barium nickel oxide BaNiO₂ (No. 63)
functional: rigid-ion Morse (force field)
remark: doubtful: it relaxed to a cell whose proportions differ from the given one's by over 8%
unit cell volume: 275.1 Å³
number of formula units Z: 4

VN (P63mc)
functional: PET-OMat-S (machine-learned potential)
volume of the conventional unit cell (4 atoms): 43.78 Å³
volume per atom: 10.94 Å³

Ru2Nb2O5 (P21/m)
functional: DFT-r2SCAN
cell volume (18 atoms): 252.4 Å³

hafnium carbide (Hf$_3$C) (Immm, no. 71)
functional: rev-vdW-DF2
cell volume V (Z = 2): 144.2 Å³

Zn$_6$SSe$_2$Te$_3$ (Pmm2, no. 25)
functional: DFT-HSE06
unit cell volume (Z = 1): 305.0 Å³

BaPt2Zn4 (P42/mnm)
functional: r2SCAN+D3(BJ)
unit cell volume: 253.3 Å³
number of formula units Z: 2

actinium manganese oxide (Ac$_2$MnO$_5$) (Pnma, no. 62)
functional: DFT-r2SCAN
volume of the conventional unit cell (Z = 4): 433.0 Å³

calcium tin oxide (CaSn$_2$O$_5$) (C2/c, no. 15)
functional: DFT-PBEsol
unit cell volume (32 atoms): 446.6 Å³
volume per atom: 13.96 Å³

ordered Ca$_{0.25}$Sr$_{0.75}$S (P4/mmm, no. 123)
functional: SevenNet-l3i5 (machine-learned potential)
volume of the unit cell: 214.5 Å³
number of atoms in the cell: 8
volume per atom: 26.81 Å³

Ba2Pd8As (Amm2)
functional: DFT-r2SCAN
unit-cell volume (22 atoms): 438.5 Å³

Cs2CaHfO4 (P21/m)
functional: DFT-r2SCAN
cell volume (Z = 2): 346.9 Å³

Sr8Sb5Cl (I-4)
functional: r2SCAN+rVV10
cell volume V (Z = 2): 972.2 Å³

intermetallic Ir$_5$GaAl$_4$ (P4/mmm, no. 123)
functional: rSCAN
unit cell volume: 135.3 Å³
number of formula units Z: 1

InAl$_5$N$_2$P$_4$ (Pm, no. 6)
functional: MACE-MPA-0 (machine-learned potential)
unit cell volume: 212.4 Å³
number of formula units Z: 1

Ti3Ta2V4C6 (C2/m)
functional: DFT-r2SCAN
conventional cell volume (30 atoms): 336.3 Å³
volume per atom: 11.21 Å³

intermetallic Zr$_2$MoPd (P4/mmm, no. 123)
functional: DFT-PBEsol
unit cell volume (Z = 1): 71.96 Å³
volume per atom: 17.99 Å³

AlMgBi$_2$La$_2$Sr$_5$O$_9$ (Cmmm, no. 65)
functional: DFT-r2SCAN
volume of the unit cell: 1512 Å³
number of formula units Z: 4

CaYO(BO3) (Pnma)
functional: r2SCAN+rVV10
unit cell volume: 354.8 Å³
number of atoms in the cell: 28

MnTi7S24 (P1)
functional: r2SCAN+rVV10
volume of the conventional unit cell (32 atoms): 601.3 Å³

matlockite-type BaFBr
functional: PBE+D3
unit cell volume: 150.0 Å³
number of atoms in the cell: 6

B2 TiRu (Pm-3m)
functional: DFT-r2SCAN
conventional cell volume (Z = 1): 28.84 Å³

intermetallic YMg$_2$ (P6$_3$/mmc, no. 194)
functional: MACE-MPA-0 (machine-learned potential)
unit cell volume (Z = 4): 317.3 Å³

magnesium titanium iridium oxide (MgTiIrO$_6$) (P4$_2$nm, no. 102)
functional: r2SCAN+U
unit cell volume: 192.4 Å³
number of atoms in the cell: 18

titanium molybdenum silicide (TiMo$_2$Si$_6$) (C222, no. 21)
functional: DFT-PBEsol
unit-cell volume (Z = 2): 242.1 Å³

Cs2Ca2PSb (P4mm)
functional: DFT-HSE06
unit cell volume: 236.4 Å³
number of atoms in the cell: 6

diindium pentatelluride (Cc, no. 9)
functional: HSE06+D3
cell volume V: 915.0 Å³
number of atoms in the cell: 28
volume per atom: 32.68 Å³

cesium calcium selenide (Cs$_2$CaSe$_2$) (Ibam, no. 72)
functional: DFT (LDA)
volume of the unit cell: 764.1 Å³
number of atoms in the cell: 20

intermetallic NbRh$_2$ (Fd$\bar{3}$m, no. 227)
functional: DFT-HSE06
volume of the conventional unit cell (24 atoms): 364.5 Å³

ZrPaSrKO$_6$ (P2$_1$, no. 4)
functional: DFT-r2SCAN
unit cell volume: 300.0 Å³
number of formula units Z: 2

YRu2P2 (I4/mmm)
functional: DFT-PBE
unit cell volume: 157.5 Å³
number of formula units Z: 2
volume per atom: 15.75 Å³

antiperovskite Cr3GaN (Pm-3m)
functional: PET-OMat-S (machine-learned potential)
volume of the conventional unit cell (5 atoms): 56.03 Å³

intermetallic PdGa (Pm$\bar{3}$m, no. 221)
functional: HISS
volume of the unit cell: 28.86 Å³
number of formula units Z: 1